* BiNbTe2 [P-3m1]: PET-OMAD-S (machine-learned potential) unit cell volume 106.2 Å³, number of formula units Z 1, volume per atom 26.54 Å³
* ordered Ge0.1Si0.9 [I-4]: PBEsol unit cell volume (20 atoms) 405.3 Å³, volume per atom 20.26 Å³
* HfZrTi2N4 [I4/mmm]: r²SCAN unit cell volume 172.8 Å³, number of formula units Z 2, volume per atom 10.80 Å³
* TiClF [P63/mmc]: SevenNet-l3i5 (machine-learned potential) unit cell volume (6 atoms) 119.4 Å³